First-principles data

Within r2SCAN, KLi2VSe4 (space group I-42m) is found to have a mean electron effective mass of 1.17 m_e.

Within r2SCAN, ordered ZnSe₀.₅S₀.₅ (space group R3m) is found to have a rms displacement at 298 K (Zn, c) of 0.107 Å, a rms displacement at 298 K (Zn, perpendicular to c) of 0.108 Å, a rms displacement at 298 K (Se, c) of 0.092 Å, a rms displacement at 298 K (Se, perpendicular to c) of 0.095 Å, a rms displacement at 298 K (S, c) of 0.093 Å and a rms displacement at 298 K (S, perpendicular to c) of 0.093 Å.

ScHfInGa (space group P4mm) was studied in r2SCAN, where its colour CIELAB (L*) equals 76, its colour CIELAB (a*) equals -1, its colour CIELAB (b*) equals 2 and its colour CIELAB (C*) equals 2.

Within r2SCAN+rVV10, YSn₂Bi (space group P4/mmm) is found to have a colour CIELAB (L*) of 87, a colour CIELAB (a*) of 0.00, a colour CIELAB (b*) of 1 and a colour CIELAB (C*) of 1.

Within HSE06, MnH₂I₄ (space group P1̄) is found to have a sizes of the largest moments within atomic spheres (Mn) of 4.61 μB.

4H-SiC(0001̄) contacted by HfGe₂ was studied in r2SCAN with HSE06 band edges (remark: this method failed its lab check), where its electron barrier equals 1.43 eV and its hole barrier equals 1.70 eV.

Within r2SCAN, Y₂C (space group P6₃/mmc) is found to have an interband ε2 (0.5 eV) of 17, an interband ε2 (0.75 eV) of 16, an interband ε2 (1 eV) of 10, an interband ε2 (1.25 eV) of 4.3, an interband ε2 (1.5 eV) of 5.5 and an interband ε2 (2 eV) of 9.4.

Within r2SCAN+rVV10, C₂₆H₂₂N₄O₂ (space group P1̄) is found to have a field gradient Vzz (O) of 14.6 ×10²¹ V/m², a field gradient's asymmetry (O) of 0.62, a quadrupole coupling size (O) of 9.06 MHz and a highest NQR line (O) of 2.55 MHz.

Within r2SCAN, Ca₄Rh₉Ga₅ (space group R3̄m) is found to have an electrons per atom (filled shells, Rh 4d) of 8.5, a band centre from the Fermi level (filled shells, Rh 4d) of -2.11 eV, an electrons per atom (filled shells, Ga 4s) of 1.2, a band centre from the Fermi level (filled shells, Ga 4s) of -6.85 eV, an electrons per atom (filled shells, Ga 4p) of 2.2 and a band centre from the Fermi level (filled shells, Ga 4p) of -3.19 eV.

Within r2SCAN+rVV10, C₁₀H₁₀N₄O (space group P1̄) is found to have an energy above hull of 221 meV/atom, a cohesive energy of 4.98 eV/atom and a density of 1.52 g/cm³.

Pd₅Au₄ (space group C2/m) was studied in r2SCAN, where its elastic constant (C44) equals 68.8 GPa, its elastic constant (C55) equals 30.5 GPa, its elastic constant (C66) equals 70.5 GPa, its elastic constant (C15) equals 25.5 GPa, its elastic constant (C25) equals 2.6 GPa and its elastic constant (C35) equals -29.4 GPa.

Within r2SCAN, CuIrAsO6 (space group P-31c) (remark: has imaginary modes) is found to have a most imaginary phonon frequency of -60 cm-1.

A dilute W solute in Tb₄Sb₃ (space group I4̄3d) was studied in r2SCAN+rVV10 (remark: it replaces Sb; with a chemical potential of -2.51 eV for the replaced atom), where its heat of solution from its element equals 2.04 eV.

EuPtGe₃ (space group I4mm) was studied in r2SCAN, where its highest phonon frequency equals 252 cm-1, its mean phonon frequency equals 131 cm-1, its Debye temperature of the mean phonon frequency equals 251 K, its widest phonon gap equals 0 cm-1, its zero point energy equals 24.4 meV/atom and its isochoric specific heat at 298 K equals 0.212 J/(g K).

AgBiO₂ (space group P2₁/m) was studied in r2SCAN+rVV10 shifted to the HSE06 gap, where its computed onset above band gap equals 0.66 eV, its onset of direct absorption at 10 per μm equals 3.38 eV, its direct absorption at 589 nm equals 0.00 per μm and its efficiency of an ideal solar cell 0.5 μm thick by direct absorption equals 4.4 %.

NiCu₂Zn (space group I4̄m2) was studied in r2SCAN, where its electrons per atom (filled shells, Ni 3d) equals 9.1, its band centre from the Fermi level (filled shells, Ni 3d) equals -1.54 eV, its electrons per atom (filled shells, Cu 3d) equals 9.8, its band centre from the Fermi level (filled shells, Cu 3d) equals -3.21 eV, its electrons per atom (filled shells, Zn 3d) equals 10 and its band centre from the Fermi level (filled shells, Zn 3d) equals -7.55 eV.

Within r2SCAN, InGaB₂N₄ (space group Amm2) (+3.6% uniaxial strain along [010]) is found to have a lowest optical phonon at the zone centre (negative if imaginary) of -274.5 cm⁻¹, a mean electronic relative permittivity of 5.948 and a long-wavelength refractive index (mean over directions) of 2.439.

Interstitial S in Tb2S3 (space group Pnma) was studied in HSE06 (remark: 4f levels left out), where its transition level above valence band (+2/0) equals 0.75 eV and its transition level below conduction band (+2/0) equals 0.58 eV.

Within r2SCAN+rVV10, Na2LiNpI6 (space group R3) is found to have a hole mass (in the ab plane) of 12 m_e and a hole mass (along c) of 2.3 m_e.

Within r2SCAN, SrPt2GaSn (space group P21/m) is found to have a mean Bader basin volume (Sr) of 18.6 Å³, a mean Bader basin volume (Pt) of 26.6 Å³, a mean Bader basin volume (Ga) of 16.0 Å³ and a mean Bader basin volume (Sn) of 20.8 Å³.

Rb₂PtS₂(011) grown on AlGaAs₂(100) [zincblende (110)] was studied in r2SCAN+rVV10, where its work of separation equals 0.262 J/m², its shortest distance across equals 3.36 Å and its interface dipole equals -1.18 eV.

Within r2SCAN, BaSr₃In₃ (space group R3̄m) is found to have an interband ε2 (0.5 eV) of 79, an interband ε2 (0.75 eV) of 36, an interband ε2 (1 eV) of 19, an interband ε2 (1.25 eV) of 12, an interband ε2 (1.5 eV) of 11 and an interband ε2 (2 eV) of 7.9.

Within r2SCAN, NbFe₃ (space group P6₃/mmc) is found to have a net magnetic moment of 1.54 μB/atom.

Within r2SCAN+rVV10, BaSrCa₂Se₄ (space group P2/m) is found to have a rms displacement at 298 K (Ba, a) of 0.094 Å, a rms displacement at 298 K (Ba, b) of 0.092 Å, a rms displacement at 298 K (Ba, c) of 0.095 Å, a rms displacement at 298 K (Sr, a) of 0.096 Å, a rms displacement at 298 K (Sr, b) of 0.097 Å and a rms displacement at 298 K (Sr, c) of 0.102 Å.

Within r2SCAN, phosphorus interstitial migration in corundum Al₂O₃ (charge state +5) (remark: r2SCAN's barrier changed by +0.91 eV from the smaller supercell to the larger, so it may not be converged in the cell's size; this method missed its lab check) is found to have a migration barrier (in all three dimensions) of 3.81 eV.

Within r2SCAN+rVV10, RaCeAs₂ (space group R3̄m) is found to have a distance to the next valence band of 0.00 eV.

Within PBEsol+SOC, MnPtPd₂ (space group P4/mmm) is found to have a net magnetic moment of 1.04 μB/atom.

Within r2SCAN+U+rVV10, Fr₂MnI₆ (space group Fm3̄m) is found to have an electrons per atom (filled shells, Mn 3d) of 5.3, a band centre from the Fermi level (filled shells, Mn 3d) of -4.14 eV, an electrons per atom (filled shells, I 5p) of 5.4 and a band centre from the Fermi level (filled shells, I 5p) of -1.45 eV.

Within r2SCAN, Ba₂Au₆AlSi (space group Immm) is found to have a mean Bader charge (Ba) of 1.42 e, a mean Bader charge (Au) of -0.95 e, a mean Bader charge (Al) of 1.92 e and a mean Bader charge (Si) of 0.96 e.

Na₂Al(OH)₄Cl (space group P4/nmm) was studied in r2SCAN, where its vibrational free energy (50 K) equals 142 meV/atom, its vibrational free energy (100 K) equals 141 meV/atom, its vibrational free energy (200 K) equals 131 meV/atom, its vibrational free energy (298 K) equals 116 meV/atom, its vibrational free energy (600 K) equals 37 meV/atom and its vibrational free energy (1000 K) equals -114 meV/atom.

Within HSE06+D3(BJ), HfZrTiO₆ (space group P3m1) is found to have a computed smallest direct gap of 3.992 eV and a hole mass (harmonic mean over directions) of 3.551 m_e.

Within r2SCAN+rVV10, Co₂FeAl(110) grown on NdSe₂(100) is found to have a shortest distance across of 2.37 Å and an interface dipole of 0.04 eV.